Calculated properties

With r2SCAN+rVV10, we obtain for monoclinic IMnSbTe2 (C2/m) a cell volume of 629.4 Å³, a number of atoms in the cell of 20 and a volume per atom of 31.47 Å³.

With r2SCAN+D3(BJ), we obtain for monoclinic Zr2SnTiTe8 (zirconium tin titanium telluride) (C2/m) a conventional cell volume of 755.9 Å³, a number of formula units Z of 2 and a volume per atom of 31.49 Å³.

With PET-MAD-S 1.6 (machine-learned potential), we obtain for orthorhombic HfTi2C (hafnium titanium carbide) (Cmmm) a unit cell volume of 122.4 Å³ and a number of atoms in the cell of 8.

With DFT-PBEsol, we obtain for orthorhombic HfZrW2Si2 (hafnium zirconium tungsten silicide) (Amm2) a volume of the unit cell of 198.1 Å³, a number of atoms in the cell of 12 and a volume per atom of 16.51 Å³.